Computed values

DFT (r2SCAN) run on Ti₂NbAs₂ [P4/mbm, no. 127] finished: stiffness matrix element C11 = 215 GPa, stiffness matrix element C12 = 157 GPa, stiffness matrix element C13 = 104 GPa, stiffness matrix element C33 = 225 GPa, stiffness matrix element C44 = 85.6 GPa, stiffness matrix element C66 = 90.4 GPa
r²SCAN+SOC run on Li₂Pd [P6/mmm, no. 191], conduction-band electrons (remark: The undoped crystal's own electrons and holes change the coefficient by 10 μV/K or more up to 10²¹ per cm³ at 300 K, up to 10²¹ at 600 K and up to 10²¹ at 900 K, and the second set's often at heavier doping and lower temperature too. Those values hang on the overlap, and on giving electrons and holes the same relaxation time. HSE06 gives these bands no gap) finished: Seebeck coefficient at 600 K and a carrier concentration of 1e+18 cm⁻³ = -7 μV K⁻¹, Seebeck coefficient at 600 K and a carrier concentration of 1e+19 cm⁻³ = -7 μV K⁻¹, Seebeck coefficient at 600 K and a carrier concentration of 1e+20 cm⁻³ = -7 μV K⁻¹, Seebeck coefficient at 600 K and a carrier concentration of 1e+21 cm⁻³ = -7 μV K⁻¹
HSE06+SOC run on MgZnO₂ [P3m1, no. 156], conduction-band electrons finished: Seebeck coefficient at 600 K and a carrier concentration of 1e+18 cm⁻³ = -432 μV K⁻¹, Seebeck coefficient at 600 K and a carrier concentration of 1e+19 cm⁻³ = -239 μV K⁻¹, Seebeck coefficient at 600 K and a carrier concentration of 1e+20 cm⁻³ = -85 μV K⁻¹
DFT (LDA) run on In₃Sc₂N₅ [C2/m, no. 12], +3% uniaxial strain along [001], other dimensions held finished: reciprocal of the direction-averaged inverse hole effective mass = 0.459 m0
r²SCAN+rVV10 run on Ba₂Zn₂Sb₂O [P6₃/mmc, no. 194], at 300 K finished: median heat-carrier MFP = 22 nm, median group velocity v_g of the heat carriers = 1.9 km s⁻¹, median lifetime of heat-carrying phonons = 12 ps
DFT (r2SCAN) run on Mg₅Pd [P4/mmm, no. 123] finished: ħω_p = 6.44 eV, root-mean-square Fermi velocity = 10.5 ×10⁵ m/s, ρ_0λ product = 13.4 ×10⁻¹⁶ Ω m², lowest free-carrier plasma energy = 6.19 eV, maximum plasma frequency = 6.92 eV, product of bulk resistivity and mean free path (ρ_0λ) along the optimal axis = 13.3 ×10⁻¹⁶ Ω m²
DFT (r2SCAN) run on Ru₉Al₃B₈ [P6̄2m, no. 189] finished: modulus of rigidity = 139 GPa, elastic modulus (E) = 358 GPa, Poisson's ratio = 0.29, mass per unit volume = 8.51 g cm⁻³, modulus of hydrostatic compression = 286 GPa, universal elastic anisotropy index = 0.16
r²SCAN+rVV10 shifted to the HSE06 gap run on NaTl₃In₂Br₆ [C2/m, no. 12] finished: theoretical excess of the optical onset over the energy gap = 0.08 eV, absorption threshold for vertical transitions at α = 10 μm⁻¹ = 3.13 eV, direct optical absorption coefficient α at λ = 589 nm = 0.00 per μm, ideal solar conversion efficiency of a 0.5 micron thick PV cell without phonon-assisted absorption = 12.0 %
DFT (r2SCAN) run on Ac₂MgRhO₆ [P2₁/c, no. 14] finished: theoretical E_gap with SO coupling = 0.00 eV
HSE06+BSE run on YGeTaO6 [P-31m] finished: refractive index at λ = 589 nm from the Bethe–Salpeter equation = 2.155
DFT (r2SCAN) run on Y₂ScRu [Pnma, no. 62] finished: d_NN(Sc–Ru) = 2.54 Å, d_NN(Y–Ru) = 2.88 Å
DFT (r2SCAN) run on zinc silicate-III [Pnma, no. 62] finished: Pugh ratio (K/G) = 2.30, P-wave velocity V_P = 5.68 km s⁻¹, shear wave velocity = 2.98 km s⁻¹, mean sound velocity v_m = 3.33 km s⁻¹, T_D = 429 K, lower limit of lattice thermal conductivity = 1.2 W/m·K [experimental value: Zn2SiO4 (willemite, R-3): Debye temperature 815 K (298 K, calorimetric, effective value from heat capacity at room temperature)]